First-principles data

We ran r2SCAN with spin–orbit coupling on Mn2RhN in R-3m and found that its magnetic anisotropy energy density is 2.15 MJ/m³ and its MAE is 0.31 meV per magnetic atom.